First-principles data

C₁₂H₈BrFO (Cc, no. 9) by r²SCAN+rVV10 → first-neighbor distance r(C–H) 1.08 Å, first-neighbor distance r(C–F) 1.36 Å, closest C–C contact distance 1.38 Å, first-neighbor distance r(C–O) 1.38 Å, first-neighbor distance r(C–Br) 1.90 Å
VMnCo₄Ga₂ (R3̄m, no. 166) by DFT-r2SCAN → first-neighbor distance r(V–Co) 2.41 Å, first-neighbor distance r(Co–Ga) 2.45 Å, first-neighbor distance r(Mn–Co) 2.50 Å
Na5Nd4Si4O16F (I-4) by DFT-r2SCAN → first-neighbor distance r(Si–O) 1.62 Å, first-neighbor distance r(Nd–O) 2.35 Å, first-neighbor distance r(Na–O) 2.45 Å, first-neighbor distance r(Nd–F) 2.60 Å
ZrMn₃ (R3̄m, no. 166) by DFT-r2SCAN → closest Mn–Mn contact distance 2.53 Å, first-neighbor distance r(Zr–Mn) 2.93 Å
Sc₁₁Ni₄Al₉ (Cmmm, no. 65) by DFT-r2SCAN → first-neighbor distance r(Sc–Ni) 2.55 Å, first-neighbor distance r(Ni–Al) 2.70 Å, first-neighbor distance r(Sc–Al) 2.88 Å
V₃Ni₂Rh₃ (Immm, no. 71) by DFT-r2SCAN → first-neighbor distance r(V–Ni) 2.48 Å, first-neighbor distance r(V–Rh) 2.58 Å
TbPS (Pnma, no. 62) by DFT-r2SCAN → closest P–P contact distance 2.24 Å, first-neighbor distance r(Tb–S) 2.75 Å
Ca3Pd2Pt7 (R-3m) by DFT-r2SCAN → closest Pt–Pt contact distance 2.66 Å, first-neighbor distance r(Pd–Pt) 2.70 Å, first-neighbor distance r(Ca–Pt) 3.06 Å, first-neighbor distance r(Ca–Pd) 3.10 Å